Crystal & Symmetry & Theory & Result \\
\hline
tetragonal Rb$_{4}$TlCl$_{5}$ & I4/m & r2SCAN+rVV10 & unit cell volume (Z = 2) 688.4 Å³ \\
tetragonal W$_{2}$CoPt$_{9}$ & P4/mmm & r2SCAN & unit cell volume 180.7 Å³; number of atoms in the cell 12 \\
zinc-blende magnesium sulphide & - & AFQMC & unit cell volume (8 atoms) 180.2 Å³ \\
tetragonal thorium oxytelluride (ThOTe) & P4/nmm & MS2 & unit cell volume 126.8 Å³; number of atoms in the cell 6 \\
PtPdSi2 & Pmc21 & PBE & unit cell volume 121.7 Å³; number of atoms in the cell 8; volume per atom 15.22 Å³ \\
rhombohedral MgAl$_{2}$Te$_{4}$ & R$\bar{3}$m & PET-MAD-S 1.6+D3(BJ) (machine-learned potential) & unit cell volume (hexagonal axes, 21 atoms) 640.7 Å³ \\
zinc-blende ZnTe & - & r2SCAN & unit cell volume (Z = 4) 228.6 Å³ \\
trigonal GaAlP$_{2}$ & P3m1 & PET-OMat-S (machine-learned potential) & unit cell volume 167.1 Å³; number of formula units Z 2; volume per atom 20.89 Å³ \\
monoclinic Mg$_{3}$Zn$_{3}$W$_{2}$N$_{8}$ & Pm & SevenNet-l3i5 (machine-learned potential) & unit cell volume 207.8 Å³; number of atoms in the cell 16; volume per atom 12.99 Å³ \\
fluorite cadmium(II) fluoride & - & r2SCAN+D4 & unit cell volume (12 atoms) 156.7 Å³ \\
orthorhombic SrCuZn$_{2}$In & Imm2 & HSE06 & unit cell volume 219.1 Å³; number of formula units Z 2; volume per atom 21.91 Å³ \\
monoclinic KCu$_{3}$S$_{2}$ & C2/m & PBEsol & unit cell volume 413.0 Å³; number of atoms in the cell 24 \\
rhombohedral Ti$_{2}$Se$_{3}$ & R$\bar{3}$m & r2SCAN+rVV10 & unit cell volume (hexagonal axes) 307.5 Å³; number of formula units Z 3 \\
tetragonal SnPb$_{2}$CGe$_{2}$ & I$\bar{4}$m2 & r2SCAN & unit cell volume 315.3 Å³; number of formula units Z 2 \\
rhombohedral Li$_{2}$TiWO$_{6}$ & R3 & r2SCANh & unit cell volume (hexagonal axes, 30 atoms) 312.9 Å³ \\
cubic MnNiAlSn & F$\bar{4}$3m & PBE & unit cell volume (16 atoms) 250.6 Å³; volume per atom 15.66 Å³ \\
tetragonal SrAl$_{2}$Te$_{4}$ & P4/nbm & HSE06 & unit cell volume 468.1 Å³; number of formula units Z 2; volume per atom 33.44 Å³ \\
trigonal Fe$_{3}$Co$_{3}$NiPd$_{2}$ & P31m & PBEsol & unit cell volume 106.1 Å³; number of formula units Z 1 \\
In2Al2As3Sb & R3m & GFN1-xTB (tight binding) & unit cell volume (hexagonal axes) 603.7 Å³; number of formula units Z 3; volume per atom 25.16 Å³ \\
tetragonal ScBiAl$_{2}$O$_{6}$ & P4/mmm & MACE-MPA-0 (machine-learned potential) & unit cell volume (Z = 1) 103.7 Å³ \\
monoclinic Li$_{2}$MgHfSe$_{4}$ & P2/m & PET-OMAD-S+D3(BJ) (machine-learned potential) & unit cell volume 150.4 Å³; number of formula units Z 1 \\
tetragonal Ti$_{2}$ZrNi & P4/mmm & PBEsol & unit cell volume 64.21 Å³; number of formula units Z 1 \\
trigonal Sr$_{2}$Ag$_{2}$Te & P$\bar{3}$m1 & r2SCAN+rVV10 & unit cell volume (15 atoms) 457.8 Å³ \\
half-Heusler zirconium nickel tin & F$\bar{4}$3m & r2SCAN+rVV10 & unit cell volume 226.3 Å³; number of formula units Z 4 \\